## InThO (P4/nmm)
r²SCAN results
cell volume V: 131.8 Å³
number of atoms in the cell: 6
volume per atom: 21.96 Å³

## Mg4TiN4 (P-1)
r²SCAN results
cell volume V (18 atoms): 213.7 Å³

## beta-MnB
r²SCAN results
cell volume V (8 atoms): 66.56 Å³

## Pd3Au3Ag3InSn5 (R3)
r²SCAN results
cell volume V (hexagonal axes): 923.2 Å³
number of formula units Z: 3